formula & space group & system & functional & E_vac − EF [eV] \\
\hline
CrPd2O6 & - & neutral Cr-on-Pd antisite in a sheet, 27-atom cell & PBEsol & 7.0 \\
Pd5La & P6/mmm & (21-31) facet & PBEsol & 4.4 \\